crystal, space group, case, method, remark, surface energy [J/m2]
MgSc2SnO6, R-3, (0001) surface plane, DFT-r2SCAN, -, 1.09
1T-ZrTe2, P-3m1, (0001) surface plane, r2SCAN+rVV10, -, 0.18
Au3Zn, P-6m2, "(11-20) surface, 7.3 Å film", HSEsol, doubtful: it includes the strain energy of another functional's geometry, 1.14
LaCuTeSe, P3m1, (11-20) surface plane, r2SCAN+rVV10, -, 0.70
Y5Ni2Rh3, R-3m, (10-11) surface plane, DFT-r2SCAN, -, 1.37
fluorite-type NiSi2, -, "(111) surface plane, non-spin-polarized", DFT-r2SCAN, -, 1.14
Mn3Pd, Immm, (100) surface plane, DFT-r2SCAN, -, 1.70
Nb5Ge4, Pnma, (101) surface plane, DFT-PBEsol, -, 1.72